formula; symmetry; method; conventional cell volume [Å³]; number of atoms in the cell
orthorhombic BeCd3Te4 (beryllium cadmium telluride); Pmm2; PET-MAD-S 1.6 (machine-learned potential); 252.3; 8